AM05 predicts that hexagonal AlP₂ (P6/mmm) has a cell volume V of 44.33 Å³ and a number of atoms in the cell of 3.

r2SCAN meta-GGA gives hexagonal AuIn (P6₃/mmc) a conventional cell volume (4 atoms) of 89.48 Å³.

DFT (PBE) gives cubic Ti₆CoRh (Pm-3) a cell volume (8 atoms) of 123.0 Å³.

HSE06 hybrid DFT predicts that trigonal Cs₃H₂F (P-3m1) has a unit cell volume of 185.0 Å³ and a number of atoms in the cell of 6.

DFT (PBEsol) predicts that tetragonal FeCo₂Ni₉ (P4/mmm) has a cell volume V (12 atoms) of 125.3 Å³.

HSE06 hybrid DFT predicts that tetragonal VAg (P4/nmm) has a conventional cell volume (4 atoms) of 61.28 Å³.

optPBE-vdW gives orthorhombic MoCo₃ (Pmmn) a unit-cell volume (Z = 2) of 93.21 Å³.

r2SCAN+rVV10 gives Ba7SbS5 (Cmcm) a unit cell volume of 1849 Å³ and a number of atoms in the cell of 52.

PET-OMat-S+D3(BJ) (machine-learned potential) gives rhombohedral SrHfO₃ (R3m) (remark: doubtful) a unit cell volume (hexagonal axes) of 209.2 Å³, a number of formula units Z of 3 and a volume per atom of 13.95 Å³.

r2SCAN meta-GGA predicts that orthorhombic Li₃AlSiO₅ (Pna2₁) has a unit cell volume of 394.4 Å³, a number of atoms in the cell of 40 and a volume per atom of 9.860 Å³.

DFT (PBEsol) gives MgZnSe2 (Cm) a unit cell volume (16 atoms) of 387.9 Å³ and a volume per atom of 24.25 Å³.

r2SCAN meta-GGA predicts that monoclinic Sc₆Ir₂B (P2₁/c) has a unit-cell volume of 1362 Å³ and a number of formula units Z of 8.